Simulation summary

HSE06 hybrid DFT gives AgAu2InBi2 intermetallic in P-4m2, tetragonal (remark: doubtful: it includes the strain energy of another functional's geometry) a ΔH_f of -0.04 eV per atom.
r2SCAN meta-GGA predicts that PtAgB (platinum silver boride) in R-3m, rhombohedral has an imaginary part of the interband dielectric function at 3 eV of 11 and an imaginary part of the interband dielectric function at 5 eV of 6.8.
perturbation theory (r2SCAN) gives CaSn2N2 in R-3m (temperature: 600, bands: hse06, carriers: holes, doping: 19) a high-frequency dielectric constant used as input to AMSET of 8.1.
DFT-LDA gives TiOs2Pb intermetallic in Fm-3m, cubic a frequency of the lowest Γ-point optical mode (negative values denote imaginary frequencies) of 160.7 1/cm.
r2SCAN meta-GGA predicts that Na3LiTcO5 (sodium lithium technetium oxide) in P-1, triclinic has an average electron effective mass of 16.00 m₀.
HSE06 + spin-orbit coupling predicts that n-type carriers in HfNBr in Pmmn, orthorhombic has a S (600 K, doping 1e+18 cm⁻³) of -554 μV K⁻¹, a S (600 K, doping 1e+19 cm⁻³) of -356 μV K⁻¹, a S (600 K, doping 1e+20 cm⁻³) of -160 μV K⁻¹ and a S (600 K, doping 1e+21 cm⁻³) of -24 μV K⁻¹.
r2SCAN meta-GGA predicts that Sr4AuGa intermetallic in P4/mmm, tetragonal has a bulk resistivity at room temperature of 36.7 μΩ·cm.
r2SCAN+rVV10 predicts that NaPH2Se2 in C2/m, monoclinic has a convex hull distance ΔE_hull of 6 meV/atom, a cohesive energy E_c of 2.89 eV per atom and a mass density of 2.99 g/cc.
r2SCAN meta-GGA predicts that TlZn(SO4)Cl in P21/c, monoclinic has an RMS atomic displacement (Tl, a axis, 298 K) of 0.174 Å, an rms displacement of Tl along the b axis at 298 K of 0.209 Å, a root mean square atomic displacement (Tl, ∥ c, 298 K) of 0.193 Å, an RMS atomic displacement (Zn, a axis, 298 K) of 0.145 Å, an rms displacement of Zn along the b axis at 298 K of 0.122 Å and a root mean square atomic displacement (Zn, ∥ c, 298 K) of 0.139 Å.
HSE06 hybrid DFT gives molybdenum at the titanium position in O0.6667Ti0.3333 glass (remark: this method missed its lab check; a learned potential made the glass) a standard deviation over sites of the vertical charge transition level above the VBM, charge +2 to +1 of 0.15 eV, a standard deviation over sites of the vertical charge transition level above the VBM, charge +1 to +2 of 0.08 eV, a standard deviation over sites of the vertical charge transition level above the VBM, charge 0 to +1 of 0.11 eV and a standard deviation over sites of the vertical charge transition level above the VBM, charge -1 to 0 of 0.22 eV.
r2SCAN+rVV10 predicts that CsRbReO4 (cesium rubidium rhenium oxide) in I-4, tetragonal has an antiferromagnetic ordering temperature of 2.1 K, a MFA critical temperature T_c of 5.2 K, a Weiss temperature of -3.0 K, an energy width of the spin-wave spectrum of 3.2 meV and a speed of the fastest magnons of 1.9 km s⁻¹.
BLYP gives Cs2Lu2Bi2S (cesium lutetium bismuth sulfide) in I4/mmm, tetragonal an electronic density of states near the Fermi level (within about 0.2 eV) of 0.280 states/eV per atom.
SevenNet-0 (machine-learned potential) predicts that Cs2K2ZnAs2 (cesium potassium zinc arsenide) in R-3m, rhombohedral has a compression modulus of 12 GPa.
r2SCAN+rVV10 with HSE06 band edges gives W(110) [Im-3m]/orthorhombic As2SO6(001), lattice match 2 (remark: this method failed a lab check: a barrier's change between two metals on one substrate) an n-type SBH of 2.88 eV and a p-type SBH of 2.84 eV.
r2SCAN+rVV10 predicts that Bi3InSn2Se8 in C2/m has a specific heat c_v at 298 K of 0.211 J g⁻¹ K⁻¹.
r2SCAN+rVV10 predicts that C6H18SSi2 in C2/c has a 3p orbital population per Si atom (occupied states) of 2.0, a 2p orbital population per C atom (occupied states) of 3.7, a band center ε_2p − E_VBM of occupied C states of -3.75 eV, a 1s orbital population per H atom (occupied states) of 0.7, a band center ε_1s − E_VBM of occupied H states of -5.49 eV and a 3p orbital population per S atom (occupied states) of 4.7.
HSE06 hybrid DFT gives LiZn2ScS4 (lithium zinc scandium sulfide) in P3m1, trigonal a computed E_g^dir of 2.65 eV.
SevenNet-0 (machine-learned potential) predicts that Zr2FeCoNi2GaAl in Pmm2, orthorhombic has a volume of 14.1 A^3/atom.
r2SCAN + spin-orbit coupling gives Pt2CoGa in I4/mmm an orbital moment of Co for c-axis magnetisation of 0.095 μ_B.
r2SCAN with HSE06 band edges gives the hydrogen interstitial in Cd3SiO5 in P4/nmm, tetragonal a (+/0) level relative to the valence band maximum of 2.50 eV and a (+/0) level's depth below the conduction band minimum of 0.02 eV.
DFT-LDA gives CrTiNbN3 (chromium titanium niobium nitride) in P3m1, trigonal (+2.25% isotropic strain within the (10-10) plane) an electronic density of states near the Fermi level (within about 0.2 eV) of 0.522 states/eV per atom, a near-E_F spin polarization of 10.71 % and a largest atomic spin magnetic moment of 2.151 μ_B.
r2SCAN meta-GGA predicts that BaSn2AsN in P3m1, trigonal has a mass density of 5.41 g/cc, an energy above the lowest-energy combination of other phases of 259 meV/atom, a cohesive energy E_c of 3.55 eV per atom and a DOS(E_F) of 0.08 per eV per atom.
r2SCAN meta-GGA gives CrNi5As (chromium nickel arsenide) in P4/mmm, tetragonal a volume of 12.0 A^3/atom.
r2SCAN meta-GGA gives AcH2 (actinium hydride) in Fm-3m, cubic an imaginary part of the interband dielectric function at 0.5 eV of 0.00, an imaginary part of the interband dielectric function at 0.75 eV of 0.00, an imaginary part of the interband dielectric function at 1 eV of 0.00, an imaginary part of the interband dielectric function at 1.25 eV of 0.00, an imaginary part of the interband dielectric function at 1.5 eV of 0.00 and an imaginary part of the interband dielectric function at 2 eV of 2.0.
r2SCAN meta-GGA predicts that EuRh2 in Fd-3m has an unscreened Drude plasma energy of 4.24 eV, a lowest volume plasmon energy E_p of 10.00 eV, a plasmonic figure of merit −ε′/ε″ at 633 nm of 0.54, a percentage of solar radiation absorbed by an opaque slab of 34 %, a visible transmittance T_vis at a film thickness of 10 nm of 21 % and a mean interband ε″ (800–2500 nm) of 49.
r2SCAN meta-GGA predicts that Ge on Y's site next to N on O's site in cubic Y2O3 in Ia-3 has a (4+/3+) level relative to the valence band maximum of 0.32 eV, a (3+/+) level relative to the valence band maximum of 0.96 eV, a (+/0) level relative to the valence band maximum of 1.38 eV and a (0/2−) level relative to the valence band maximum of 3.38 eV.
r2SCAN meta-GGA predicts that Rb4KCd3F12 (rubidium potassium cadmium fluoride) in Im-3m, cubic has a net spin moment of 0.05 μB per atom.
r2SCAN meta-GGA predicts that ilmenite-type LiAsO3 in R-3 has an ε_inf of 3.34, an ε_ionic of 6.81, an optical refractive index of 1.83, an optical anisotropy Δn of 0.203, a below-bandgap Fresnel reflectance of 0.086 and a high-frequency polarizability α_∞ of 4.96 Å³ per formula unit.
r2SCAN shifted to the HSE06 gap predicts that Na2H4Te2O7 in P-1 has a long-wavelength refractive index of 1.75, an ε_inf of 3.06, a real refractive index (589 nm) of 1.79, a long-wavelength Δn of 0.163, a Δn(589 nm) of 0.185 and an Abbe number V_d of 29.
r2SCAN meta-GGA gives non-crystalline B35Fe55Ta10 (remark: a learned potential made the glass) a ρ of 8.63 g/cc.
r2SCAN with HSE06 band edges gives Cl on O's site in La2Zn2O5 in Pnma (site 8d at 0.04 0.64 0.92) a (+/−) level relative to the valence band maximum of 2.54 eV and a (+/−) level's depth below the conduction band minimum of 0.85 eV.
r2SCAN meta-GGA predicts that YRhIn4 intermetallic in Cmcm, orthorhombic has a C_abs/V of a small sphere in water (400–700 nm) of 14 μm²/μm³ and a C_abs/V of a small sphere in water (700–1350 nm) of 4.6 μm²/μm³.